Ba3Bi2 (space group R-3c)
functional: DFT (r2SCAN)
volume of the conventional unit cell (hexagonal axes): 1625 Å³
number of atoms in the cell: 30

CaWO4 (space group I41/a)
functional: MACE-MPA-0 (machine-learned potential)
volume of the conventional unit cell (24 atoms): 328.9 Å³

gadolinium gallium garnet (GGG)
functional: PBE+D3
volume of the conventional unit cell: 1918 Å³
number of formula units Z: 8

MgFe2O3 (space group Immm)
functional: MACE-MPA-0 (machine-learned potential)
volume of the conventional unit cell: 127.8 Å³
number of atoms in the cell: 12